DFT results

| Formula | Symmetry | Functional | Remark | Mixing enthalpy with respect to Fm$\bar{3}$m ScHfRh$_{2}$ and Fm$\bar{3}$m ScAlRh$_{2}$ [meV per atom] |
|---|---|---|---|---|
| Sc3Hf2AlRh6 | Immm | PBEsol | doubtful: the cell and its end members may not have kept one structure | 17.15 |